formula & space group & case & theory & surface energy γ [J m⁻²] \\
\hline
Pd5AuIn3 & P63/mcm & (10-10) surface & r²SCAN & 1.2 \\
LaBi$_{3}$(100) surface & I4/mmm, tetragonal & 9.4 Å thick film & r²SCAN & 0.6 \\
Cs$_{2}$Bi$_{4}$Se$_{7}$(101) surface & P2$_{1}$/m, monoclinic & - & r²SCAN & 0.2 \\
Bi4As2Se3 & P-3m1 & (0001) surface & r²SCAN+rVV10 & 0.2 \\